First-principles data

r²SCAN run on MgGeO3 in Pbca finished: elastic constant C44 = 70.8 GPa, elastic constant C55 = 70.0 GPa, elastic constant C66 = 60.8 GPa
r2SCAN+D4 run on WAs2Te2 in R3m finished: computed band gap = 0.75 eV
r²SCAN run on GeNi2Si in P2_1/m finished: one-dimensional r.m.s. amplitude of vibration of nickel atoms at 298 K = 0.071 Å, one-dimensional r.m.s. amplitude of vibration of germanium atoms at 298 K = 0.072 Å, one-dimensional r.m.s. amplitude of vibration of silicon atoms at 298 K = 0.072 Å
HSE06 run on Ba2BiO6Os in R-3, under uniaxial strain of -1.5% in the [1-100] direction (remark: not the ground state) finished: highest spin moment of any atom = 1.692 Bohr magnetons
r2SCAN+U run on Cr2Cu3O8 in P-1 finished: total magnetic moment per atom = 0.08 μB/atom
r²SCAN run on fcc aluminum in Fm-3m, diffusion of the Cu_{Al}-V_{Al} complex finished: Em (3D) = 0.66 eV, peak energy of the highest guest-atom jump = 0.66 eV, activation energy for diffusion = 1.42 eV, single-vacancy formation energy = 0.79 eV, impurity-vacancy binding energy (positive for attraction) = 0.04 eV [experimental value: Al (Fm-3m): activation energy of diffusion = 126 kJ/mol, or 1.31 eV (for Cu)]
r²SCAN run on Hf4GaGe7 in I-4m2 finished: ωp = 3.00 eV, r.m.s. Fermi speed = 5.18 ×10⁵ m/s, ρλ = 31.5 ×10⁻¹⁶ Ω m², ωp,min = 1.94 eV, maximum Drude plasma frequency = 3.41 eV, ρλ along the most favorable axis = 24.8 ×10⁻¹⁶ Ω m²
MS0 run on Cd2PbSeSnTe3 in Pm finished: excess enthalpy over a mechanical mixture of Pm Pb2Cd2SeTe3 and Pm Sn2Cd2SeTe3 = -1.512 meV atom⁻¹
r²SCAN run on Ba4Si23 in Pm-3n finished: reflectance at 450 nm = 45 %, reflectance at 550 nm = 32 %, reflectance at 633 nm = 27 %, reflectance at 650 nm = 28 %
PBEsol run on Cu2MnTe3 in Imm2 finished: phonon contribution to the resistivity at T = 300 K along the best-conducting axis = 37.42 μΩ cm, average transport spin polarization P (phonon scattering only) = 62 %, abs(mean current spin polarization), e–ph scattering only = 62 %, largest phonon-limited transport spin polarisation along any direction = 93 %
r²SCAN run on Fe4GeV in C2/m finished: occupation n_3d per V atom = 3.9, centroid of the occupied V 3d PDOS (EF = 0) = -2.37 eV, occupation n_3d per Fe atom = 6.8, centroid of the occupied Fe 3d PDOS (EF = 0) = -2.70 eV, occupation n_4s per Ge atom = 1.5, centroid of the occupied Ge 4s PDOS (EF = 0) = -9.79 eV
r2SCAN+U run on Au2GeNiO4 in P2/m finished: F_vib including zero-point energy at 50 K = 61 meV atom⁻¹, F_vib including zero-point energy at 100 K = 59 meV atom⁻¹, F_vib including zero-point energy at 200 K = 48 meV atom⁻¹, F_vib including zero-point energy at 298 K = 29 meV atom⁻¹, F_vib including zero-point energy at 600 K = -67 meV atom⁻¹, F_vib including zero-point energy at 1000 K = -249 meV atom⁻¹
r²SCAN run on Hf2CuGe, (010) film, about 8 Å thick (on the ordered crystal's own axes) finished: density of electronic states g(E) within roughly 0.2 eV on either side of the Fermi level = 0.660 states/eV per atom
HSE06 + SOC run on AsInTeZn in R3m finished: Seebeck coefficient Sa of the undoped material at 600 K = -514 uV/K, Seebeck coefficient Sa of the undoped material at 900 K = -341 uV/K, Seebeck coefficient Sc of the undoped material at 600 K = -432 uV/K, Seebeck coefficient Sc of the undoped material at 900 K = -262 uV/K
r2SCAN + SOC run on uranyl metaborate in C2/c, electron transport (remark: The electrons are so heavy that they may hop rather than move in bands, which the calculation assumes) finished: absolute Seebeck coefficient S(T = 600 K) at doping level N = 1e+18 cm⁻³ = -937 uV/K, absolute Seebeck coefficient S(T = 600 K) at doping level N = 1e+19 cm⁻³ = -739 uV/K, absolute Seebeck coefficient S(T = 600 K) at doping level N = 1e+20 cm⁻³ = -540 uV/K, absolute Seebeck coefficient S(T = 600 K) at doping level N = 1e+21 cm⁻³ = -342 uV/K
HSE06+D3 run on chalcopyrite CdSb2Si finished: ΔEf = 0.08 eV per atom
r²SCAN run on As3Ca2GaNi4 in P-4m2 finished: absolute value of the nuclear quadrupole coupling constant of gallium = 32.3 MHz, max. NQR freq. (Ga) = 16.1 MHz
r2SCAN+rVV10 with HSE06 band edges run on orthorhombic Sb2Se3(101)/tetragonal LaOCl(001) interface finished: valence band discontinuity ΔEv (positive if higher in Sb2Se3) = 1.72 eV, conduction band discontinuity ΔEc (positive if higher in Sb2Se3) = -2.54 eV
r2SCAN+U run on Al2Mn3O12Si3 in Ia-3d finished: occupation n_3d per Mn atom = 5.2, occupied Mn 3d band centre relative to the VBM = -1.99 eV, occupation n_3p per Al atom = 0.7, occupied Al 3p band centre relative to the VBM = -5.59 eV, occupation n_3p per Si atom = 0.9, occupied Si 3p band centre relative to the VBM = -5.38 eV
r2SCAN with HSE06 band edges run on Al3BC3 in P6_3cm, vacancy on the carbon sublattice, 6c site at fractional coordinates (0.33, 0, 0.02), growth optimized for forming this defect (remark: further charges may be stable) finished: ΔEf(q = +2) with the Fermi energy at the VBM = 0.39 eV, ΔEf(q = +1) with the Fermi energy at the VBM = 1.69 eV, ΔEf(q = 0) with the Fermi energy at the VBM = 3.49 eV, ΔEf(q = -1) with the Fermi energy at the VBM = 5.96 eV, ΔEf(q = -2) with the Fermi energy at the VBM = 9.03 eV
r²SCAN run on Ru4Ta3Zn in P4/mmm finished: occupation n_5d per Ta atom = 3.8, centroid of the occupied Ta 5d PDOS (EF = 0) = -3.87 eV, occupation n_4d per Ru atom = 7.4, centroid of the occupied Ru 4d PDOS (EF = 0) = -3.56 eV, occupation n_3d per Zn atom = 10, centroid of the occupied Zn 3d PDOS (EF = 0) = -7.63 eV
r2SCAN+D3(BJ)-ATM run on BaCa2Cu2N2Sr in Amm2 finished: computed band gap = 0.00 eV
r2SCAN+U run on CaLa2MoO6 in P2_1/c finished: elastic constant C44 = 68.8 GPa, elastic constant C55 = 52.0 GPa, elastic constant C66 = 65.9 GPa, elastic constant C15 = 4.5 GPa, elastic constant C25 = 10.4 GPa, elastic constant C35 = -9.4 GPa
r²SCAN run on diamond-cubic silicon in Fd-3m, diffusion of the S_{Si}-V_{Si} complex, q=+1, unpaired electrons: 1 (remark: The lowest form's or the saddle's largest moves, in the smaller cell and then in HSE06, add up to over 0.8 Å, so HSE06's value is less sure) finished: Em (3D) = 2.08 eV, peak energy of the highest guest-atom jump = 1.83 eV